BEEF-vdW run on ordered Ta0.5Nb0.5Mo4 (space group Cmmm, no. 65), +1% biaxial strain in the (001) plane finished: volume per atom = 16.5 Å³ per atom
DFT-HSE06 run on Pt10NiPd intermetallic (space group Cm, no. 8) (remark: doubtful) finished: volume per atom = 15.1 Å³ per atom
DFT-r2SCAN run on Y2Zn15Ga2 (space group R-3m) finished: volume per atom = 15.7 Å³ per atom
DFT (LDA) run on half-Heusler CoTiAs (space group F-43m, no. 216), at 8 GPa finished: volume per atom = 13.3 Å³ per atom